Task: estimate the HSE06 + spin-orbit coupling result for Ta₄Ir₅Sb₅ (I4̄).
Answer: S (undoped, τ ∝ 1/DOS, 900 K) -673 μV/K